Within DFT (r2SCAN), Sr6Pt2N (#14) is found to have an energy above the convex hull of 31 meV atom⁻¹, a cohesive energy Ec of 3.66 eV atom⁻¹, a DOS at the Fermi level of 0.48 per eV per atom, a bare electronic specific heat coefficient γ of 10.17 mJ/(mol K²), a theoretical density of 5.46 g/cm^3 and a DFT+SOC formation energy of -0.644 eV atom⁻¹.